Calculated properties

With r²SCAN+rVV10 and PBEsol+U, we obtain for BaFe₂Se₃ (Pm, monoclinic) (remark: signs depend on the cell's orientation) an e31 coefficient of -0.05 C/m2, an e32 coefficient of 0.00 C/m2, an e33 coefficient of 0.10 C/m2 and an e35 coefficient of 0.11 C/m2.
With r²SCAN, we obtain for wurtzite-stannite Ag₂ZnGeS₄ (remark: signs depend on the cell's orientation) an e15 coefficient of -0.12 C/m2, an e24 coefficient of -0.21 C/m2, an e31 coefficient of -0.09 C/m2, an e32 coefficient of -0.19 C/m2 and an e33 coefficient of 0.31 C/m2.
Calculations on YMgCuP₂ (P3m1, trigonal) with r²SCAN (remark: signs depend on the cell's orientation) yield an e15 coefficient of -0.42 C/m2, an e22 coefficient of 0.38 C/m2, an e31 coefficient of -0.18 C/m2 and an e33 coefficient of 2.64 C/m2.
Calculations on Mg₂HgZn₂Se₅ (I-4m2, tetragonal) with r²SCAN+rVV10 and r²SCAN (remark: signs depend on the cell's orientation) yield an e15 coefficient of -0.32 C/m2 and an e31 coefficient of -0.17 C/m2.
Calculations on Nd3TaO7 (C2221) with r²SCAN (remark: signs depend on the cell's orientation) yield an e14 coefficient of -0.18 C/m2, an e25 coefficient of 0.04 C/m2 and an e36 coefficient of -0.24 C/m2.
Calculations on BaAu₂GeSe₃S (P1, triclinic) with r²SCAN+rVV10 and r²SCAN (remark: signs depend on the cell's orientation) yield an e21 coefficient of -0.01 C/m2, an e22 coefficient of 0.06 C/m2, an e23 coefficient of 0.08 C/m2, an e24 coefficient of 0.06 C/m2, an e25 coefficient of -0.02 C/m2 and an e26 coefficient of 0.15 C/m2.
With r²SCAN+U and HSE06, we obtain for CrSnSbO6 (P42nm) (remark: signs depend on the cell's orientation) an e15 coefficient of -0.04 C/m2, an e31 coefficient of -0.04 C/m2 and an e33 coefficient of 0.04 C/m2.
With r²SCAN, we obtain for hexagonal bismuth(III) phosphate (P3₁21, trigonal) (remark: signs depend on the cell's orientation) an e11 coefficient of -1.45 C/m2 and an e14 coefficient of -0.04 C/m2.
With r²SCAN+U and HSE06, we obtain for cubic Cr₃B₇O₁₃Br (remark: signs depend on the cell's orientation) an e14 coefficient of 0.50 C/m2.
With r²SCAN+rVV10 and r²SCAN, we obtain for AgCd₂InS₄ (Cm, monoclinic) (remark: signs depend on the cell's orientation) an e11 coefficient of 0.20 C/m2, an e12 coefficient of -0.23 C/m2, an e13 coefficient of -0.02 C/m2, an e15 coefficient of 0.34 C/m2, an e24 coefficient of -0.09 C/m2 and an e26 coefficient of -0.17 C/m2.
With r²SCAN+rVV10 and r²SCAN, we obtain for AgCdAlTe₃ (Cm, monoclinic) (remark: signs depend on the cell's orientation) an e31 coefficient of -0.03 C/m2, an e32 coefficient of 0.07 C/m2, an e33 coefficient of -0.04 C/m2 and an e35 coefficient of -0.07 C/m2.
With r²SCAN and HSE06, we obtain for wurtz-kesterite Ag₂FeSiS₄ (remark: signs depend on the cell's orientation) an e11 coefficient of -0.35 C/m2, an e12 coefficient of 0.24 C/m2, an e13 coefficient of 0.17 C/m2, an e15 coefficient of 0.00 C/m2, an e24 coefficient of 0.03 C/m2 and an e26 coefficient of 0.12 C/m2.
Calculations on ordered Mg₀.₂Zn₀.₈O (P3m1, trigonal) with r²SCAN (remark: signs depend on the cell's orientation) yield an e15 coefficient of 0.48 C/m2, an e22 coefficient of 0.00 C/m2, an e31 coefficient of 0.62 C/m2 and an e33 coefficient of -1.37 C/m2.
With r²SCAN, we obtain for MgIn₂HfO₆ (R3, rhombohedral) (remark: signs depend on the cell's orientation) an e11 coefficient of -0.14 C/m2, an e14 coefficient of 0.26 C/m2, an e15 coefficient of -0.29 C/m2, an e22 coefficient of -0.02 C/m2, an e31 coefficient of -0.16 C/m2 and an e33 coefficient of -0.79 C/m2.
Calculations on melilite-type Sr₂MnSi₂O₇ with r²SCAN+U and HSE06 (remark: signs depend on the cell's orientation) yield an e14 coefficient of -0.03 C/m2 and an e36 coefficient of -0.15 C/m2.
With r²SCAN, we obtain for TiP₂S₆ (Fdd2, orthorhombic) (remark: signs depend on the cell's orientation) an e15 coefficient of -0.03 C/m2, an e24 coefficient of 0.07 C/m2, an e31 coefficient of 0.07 C/m2, an e32 coefficient of 0.10 C/m2 and an e33 coefficient of 0.19 C/m2.